| crystal | space group | theory | remark | result |
|---|---|---|---|---|
| La4Sn3 | R-3 | HISS | - | volume of the unit cell (hexagonal axes) 1432 Å³; number of atoms in the cell 42 |
| Ir2LiTe4 | R-3m, #166 | r2SCAN+rVV10 | - | cell volume V (hexagonal axes, Z = 3) 488.7 Å³ |
| CuPd7 | I4/mmm, #139 | r2SCAN | - | volume of the unit cell (Z = 2) 232.4 Å³ |
| Mn4NiIn5 | P4/mmm | PET-OMat-S (machine-learned potential) | - | unit-cell volume 171.1 Å³; number of formula units Z 1 |
| B2 HfOs | - | SCAN | - | unit cell volume 33.23 Å³; number of formula units Z 1 |
| AuH2Hg2K | Immm, #71 | r2SCAN+rVV10 | - | cell volume V (12 atoms) 261.7 Å³; volume per atom 21.81 Å³ |
| AuIn | Pm-3m, #221 | PET-OMAD-S (machine-learned potential) | - | conventional cell volume 40.13 Å³; number of formula units Z 1; volume per atom 20.06 Å³ |
| BrSbTe | Pnma, #62 | r2SCAN+rVV10 | - | cell volume V (Z = 4) 394.7 Å³ |
| tetradymite-type Sb2SeTe2 | - | HSE06+D3 | - | unit cell volume (hexagonal axes) 443.4 Å³; number of atoms in the cell 15 |
| MnCoC2O6 | R-3 | PBE | - | unit-cell volume (hexagonal axes, 30 atoms) 300.2 Å³ |
| brucite H2MgO2 | P-3m1, #164 | r2SCAN+D4 | - | cell volume V 38.89 Å³; number of formula units Z 1 |
| AgBaPS4 | I-4, #82 | SevenNet-0 (machine-learned potential) | - | unit cell volume (Z = 2) 413.8 Å³ |
| BC3V6 | P-3m1, #164 | PBE | - | unit cell volume (Z = 2) 207.2 Å³ |
| CoO6Ta2 | P4_2/mnm, #136 | HSE06 | - | unit-cell volume (18 atoms) 206.1 Å³; volume per atom 11.45 Å³ |
| BaCd4O6Sr | C2/m, #12 | PBEsol | - | cell volume V (24 atoms) 351.9 Å³ |
| Hf2NbO8Ti | Cm, #8 | CHGNet 0.3.0 (machine-learned potential) | - | unit cell volume 336.6 Å³; number of formula units Z 2 |
| SSb2Se2 | R-3m, #166 | r2SCAN+D3(BJ) | - | unit cell volume (hexagonal axes) 389.8 Å³; number of formula units Z 3 |
| HfO4W | P2/c, #13 | MACE-MPA-0 (machine-learned potential) | doubtful: it relaxed to a cell whose proportions differ from the given one's by over 8% | unit cell volume (Z = 2) 149.6 Å³ |
| AlGeY | P2_1/m, #11 | PBEsol | - | unit cell volume 118.9 Å³; number of formula units Z 2 |
| CaO6Sr5 | C2/m, #12 | LDA | - | volume of the unit cell (Z = 2) 379.2 Å³ |
| InLaMgZn2 | I-4m2, #119 | WC | - | conventional cell volume (Z = 2) 217.9 Å³ |
| CuAu-ordered AlAs2Ga | P-4m2, #115 | GFN1-xTB (tight binding) | - | unit cell volume 91.20 Å³; number of formula units Z 1 |
| TiPt2Ga | P63/mmc | r2SCAN | - | unit cell volume 128.2 Å³; number of atoms in the cell 8; volume per atom 16.02 Å³ |
| Ag2AlGaO4 | P-6m2, #187 | vdW-DF-cx | - | cell volume (16 atoms) 184.0 Å³ |
| Au5Eu | P6/mmm, #191 | r2SCAN | - | unit cell volume (Z = 1) 126.1 Å³ |
| LaTaC2 | R-3m | r2SCAN+rVV10 | - | conventional cell volume (hexagonal axes) 173.9 Å³; number of atoms in the cell 12 |
| Hf2N | I4_1/amd, #141 | r2SCAN | - | cell volume (12 atoms) 185.1 Å³ |
| Mo2O5Sn | Cc, #9 | r2SCAN+rVV10 | - | volume of the conventional unit cell 432.0 Å³; number of formula units Z 4 |
| S8Sn3Zr | Cm, #8 | rev-vdW-DF2 | - | unit-cell volume 553.7 Å³; number of formula units Z 2; volume per atom 23.07 Å³ |
| Mg2PbS4Sn | P2/m, #10 | r2SCAN | - | unit-cell volume (Z = 1) 173.6 Å³ |
| CoGe6NiRu | P3m1, #156 | PBE | - | unit cell volume (9 atoms) 145.2 Å³ |
| BeHg3S3Te | Amm2, #38 | r2SCAN | - | cell volume 400.2 Å³; number of formula units Z 2 |